Computed values

When a Sb-on-Nb substitution (Sb$_{Nb}$) in cubic BaNbO$_{3}$ (substitution level 1/8) is calculated with optB88-vdW (remark: doubtful: the k-mesh, or the interpolation on it, may be too coarse), the density of states within about 0.4 eV of the Fermi level is 0.323 states/eV per atom.
When YN in P63/mmc is calculated with derived from the RPA on a second structure type (on r2SCAN's orbitals), the absolute RPA energy difference from the rock-salt form is 132 meV per atom.
When P63mc AlN(10-10) on P63mc BeO(10-10) is calculated with r2SCAN+rVV10 with HSE06 band edges, the valence offset (film less substrate) is 1.82 eV and the conduction offset (film less substrate) is -2.14 eV.
We ran EAM (force field) on Mo$_{6}$Ta$_{5}$Zr in Immm and found that its volume is 17.0 Å³ per atom.
We ran r²SCAN on La2PtGe3 in Fmmm and found that its resistivity times mean free path along worst axis is 26.4 ×10⁻¹⁶ Ω m².
We ran r2SCAN+rVV10 on PdSbSr in P-6m2 and found that its daylight through a 10 nm film is 46 %, its width of hyperbolic range is 0.50 eV and its mean interband ε2 from 800 to 2500 nm is 7.9.
We ran r²SCAN on Cs$_{2}$K$_{4}$O$_{5}$Zn$_{2}$ in C2/m and found that its electrons per atom (filled shells, Cs 5p) is 5.9, its band centre from the valence band top (filled shells, Cs 5p) is -8.72 eV, its electrons per atom (filled shells, K 3p) is 6.0, its band centre from the valence band top (filled shells, K 3p) is -13.01 eV, its electrons per atom (filled shells, Zn 3d) is 9.9 and its band centre from the valence band top (filled shells, Zn 3d) is -5.16 eV.
We ran r²SCAN on Ga$_{9}$Mg$_{2}$Zn in P4/mmm and found that its mean Bader basin volume (Mg) is 6.2 Å³, its mean Bader basin volume (Zn) is 15.3 Å³ and its mean Bader basin volume (Ga) is 20.2 Å³.
We ran r2SCAN+rVV10 on GeP$_{4}$SnZn$_{2}$ in I-4 and found that its volume is 21.0 Å³ per atom.
When N on the S site in Ir2GaBiS6 in P2_1/m (2e site, x = 0.05, y = 0.25, z = 0.8, in the growth limit that most favours the defect) is calculated with r2SCAN with HSE06 band edges, the formation energy with Fermi level at valence band top (charge +1) is 3.64 eV, the formation energy with Fermi level at valence band top (charge 0) is 3.19 eV and the formation energy with Fermi level at valence band top (charge -1) is 3.23 eV.
We ran r²SCAN on CaInO$_{5}$Ta in C2/c and found that its quadrupole coupling size (In) is 144 MHz, its highest NQR line (In) is 23.4 MHz, its field gradient Vzz (Ta) is 14.6 ×10²¹ V/m², its field gradient's asymmetry (Ta) is 0.82, its quadrupole coupling size (Ta) is 1118 MHz and its highest NQR line (Ta) is 222 MHz.
When Ag6InSn in P-6m2 is calculated with r²SCAN, the calculated band gap with spin-orbit coupling is 0.00 eV.
We ran r2SCAN+rVV10 with HSE06 band edges on Fm-3m ScN(100) with a Pm-3n V$_{3}$Sb(100) overlayer (remark: this method failed a lab check: a barrier's change between two metals on one substrate) and found that its electron barrier is 0.06 eV and its hole barrier is 0.87 eV.
When the (010) surface of Ba2AuN2 in C2/c (4.3 Å film) is calculated with GGA-PBEsol, the surface ionization energy is 1.84 eV.
We ran r2SCAN+rVV10 on C$_{2}$FKO$_{6}$Pb$_{2}$ in P6$_{3}$/mmc and found that its bulk modulus is 60 GPa.
When GaLa$_{2}$Rh$_{4}$Sb$_{3}$ in P-4m2 is calculated with r²SCAN, the nearest neighbours (Rh–Ga) is 2.58 Å, the nearest neighbours (Rh–Sb) is 2.58 Å and the nearest neighbours (La–Rh) is 3.39 Å.